Calculations on a (100)-oriented Zn2AgPt3 surface in P4/mmm (outermost layer a half-occupied layer of Pt, subsurface AgZn2) with r2SCAN yield an outward displacement of the outermost Pt atoms relative to the slab centre of -0.28 angstrom.

With r²SCAN+rVV10, we obtain for a (001)-oriented BaS3 surface in P-421m (outermost layer 2 S, subsurface S) an outward displacement of the outermost S atoms relative to the slab centre of -0.12 angstrom.

Calculations on a (010)-oriented V3Sc2O8 surface in P-1 (outermost layer O, subsurface O and ScV) with r²SCAN+U yield an outward displacement of the outermost O atoms relative to the slab centre of 0.08 angstrom.

With r2SCAN, we obtain for a (001)-oriented NaYPO4F surface in C2/m (outermost layer a half-occupied layer of Na2O2, subsurface PO) an outward displacement of the outermost Na atoms relative to the slab centre of -0.18 angstrom and an outward displacement of the outermost O atoms relative to the slab centre of 0.06 angstrom.